Calculations on Ga₂S₂Te (space group I4₁md) with WC yield a mean atomic volume of 25.4 Å3/atom.